At the GGA-PBEsol level, tetragonal Ta5Ti2Ru7 (P4/mmm, no. 123) (-0.75% biaxial strain in the (001) plane) shows a strain normal to the (001) plane of 0.916 %. At the GGA-PBEsol level, tetragonal LaIrSi3 (I4mm, no. 107) (-2% biaxial strain in the (001) plane) shows a strain normal to the (001) plane of 1.558 %. At the GGA-PBEsol level, tetragonal perovskite PbTiO3 (-0.8% biaxial strain in the (001) plane) shows a strain normal to the (001) plane of 2.804 %. According to GGA-PBEsol, tetragonal InBN2 (P-4m2, no. 115) (-0.5% biaxial strain in the (001) plane) has a strain normal to the (001) plane of 0.358 %. At the GGA-PBE level, tetragonal LiAg2Al (P4/mmm, no. 123) (+1.5% biaxial strain in the (001) plane) shows a strain normal to the (001) plane of -1.049 %.